Within r2SCAN, cubic Co<sub>3</sub>Ge<sub>4</sub>Si<sub>3</sub> [Im-3m, No. 229] is found to have a total magnetic moment per formula unit of 0.00 μB.
MnPt9Au2 [P4/mmm] was studied in PBEsol (remark: another spin order may be lower), where its total magnetic moment per formula unit equals 4.50 μB.
cubic spinel ZnGa<sub>2</sub>O<sub>4</sub> was studied in r2SCAN, where its total magnetic moment per formula unit equals 0.00 μB.
trigonal CsAsTeO<sub>6</sub> [P312, No. 149] was studied in r2SCAN, where its total magnetic moment per formula unit equals 0.00 μB.